| formula | symmetry | theory | result |
|---|---|---|---|
| Cu13O12(O2) | P-1 | r2SCAN+U+rVV10 | shear modulus of elasticity 45 GPa; Young's modulus E 120 GPa |
| C15H17Cl2NO | Cc | r2SCAN+rVV10 | electron band mass 2.20 mₑ |